Calculations on the Zr-ended CaZrO3 (010)/TiN (001) interface with r²SCAN+rVV10 with HSE06 band edges yield an electron barrier of 1.40 eV.
With DFT (PBEsol), we obtain for Rh6Pt (space group C2/m) (remark: without LO-TO splitting) a highest zone-center phonon frequency of 224 cm-1.
Calculations on CdI2-type GeS2 with AFQMC on cohesion (against r²SCAN+rVV10) yield a correction by AFQMC to the cohesive energy of -0.07 eV per atom.
With r²SCAN+rVV10, we obtain for AuSn5Se4 (space group I4/mmm) a bulk modulus of 58 GPa.
Calculations on Ca3Cu2Zn2Si4 (space group Immm) with r2SCAN meta-GGA yield an interband ε2 (0.5 eV) of 30, an interband ε2 (0.75 eV) of 27, an interband ε2 (1 eV) of 24, an interband ε2 (1.25 eV) of 20, an interband ε2 (1.5 eV) of 12 and an interband ε2 (2 eV) of 8.4.
With HSE06 hybrid DFT, we obtain for Cs5ScO4 (space group Pmmn) a calculated least direct gap of 3.02 eV and a calculated band gap with spin-orbit coupling of 2.94 eV.
With r²SCAN with HSE06 band edges, we obtain for a Mg-on-In substitution in double perovskite Sr2InNbO6 (space group P2_1/c) (remark: further charges may be stable) an emission width at 300 K (electron capture at charge 0) of 0.68 eV.
Calculations on the (0 1 0) surface plane of NaLi7Zn4Ge4Se8S8 (space group P1) (against: water) with band alignment (HSE06, as a correction to r²SCAN+rVV10) (remark: from the mean of two faces 0.6 eV apart) yield a margin for making hydrogen at pH 7 by HSE06 of 0.94 eV, a margin for making oxygen at pH 7 by HSE06 of 0.80 eV and a limiting margin for splitting neutral water by HSE06 at the most stable face of 0.80 eV.
With r2SCAN meta-GGA, we obtain for MgRhAsO6 (space group P-31c) a bulk modulus of 145 GPa.
Calculations on Ta2WV (space group P4/mmm) with LAK yield a volume of 17.1 Å³/atom.
Calculations on Hf3ZrGe4Sb4 (space group I4mm) (at 4 GPa) with HSE06 hybrid DFT yield a density of states within about 0.4 eV of the Fermi level of 0.265 states/eV per atom.
Calculations on BaGa2Ge2 (space group I4/mmm) with r²SCAN+D3(BJ)-ATM yield a density of states within about 0.2 eV of the Fermi level of 0.319 states/eV per atom.
Calculations on CoNiSi4 (space group R-3m) with r2SCAN meta-GGA yield a shear modulus of 88 GPa and a Young's modulus of 228 GPa.
With r2SCAN meta-GGA, we obtain for Hf3V8In (space group R3m) an elastic constant (C11) of 178 GPa, an elastic constant (C12) of 78.9 GPa, an elastic constant (C13) of 79.5 GPa, an elastic constant (C33) of 174 GPa, an elastic constant (C44) of 45.9 GPa and an elastic constant (C14) of -3.8 GPa.
Calculations on YCu9Si2 (space group I4_1/amd) with r2SCAN meta-GGA yield an interband ε2 (3 eV) of 12 and an interband ε2 (5 eV) of 7.1.
Calculations on Mg2Ir2B (space group Immm) with r2SCAN meta-GGA yield a mean interband ε2 from 800 to 2500 nm of 13.